Q: What does r²SCAN+SOC give for orthorhombic PZO in No. 38 (uniaxial strain ε = +0.75% along [001])?
A: The electron effective mass is 0.40 m0.

Task: estimate the LDA result for triclinic C₃H₅NTe₂ in No. 2.
Answer: electron effective mass 0.90 m0